First-principles data

1. orthorhombic Ta6Mo5Pd (space group Immm): DFT-r2SCAN energy above hull 7 meV/atom, cohesive energy 6.89 eV/atom, states at Fermi level 0.44 per eV per atom, unenhanced Sommerfeld coefficient 12.5 mJ/(mol K²), density 13.94 g/cm³, formation energy with spin-orbit coupling -0.227 eV/atom
2. Mg3BeSe4 (space group P-43m): PET-OMAD-S (machine-learned potential) mean linear thermal expansion coefficient at 300 K 6.328 10⁻⁶/K, mean Grüneisen parameter at 300 K 0.624, heat capacity at constant pressure at 300 K 179.92 J/(mol K), entropy at 298.15 K 243.68 J/(mol K)